compound & symmetry & method & reflectance at a wavelength of 450 nm [%] & reflectance at a wavelength of 550 nm [%] & reflectance at a wavelength of 633 nm [%] & reflectance at a wavelength of 650 nm [%] \\
\hline
Y6Mg5Sn & Cmmm & r2SCAN meta-GGA & 53 & 53 & 55 & 56 \\